DFT results

formula  space group  theory  conventional cell volume [Å³]  number of formula units Z
Li11Co2O8  Pmm2  r2SCAN+U  193.8  1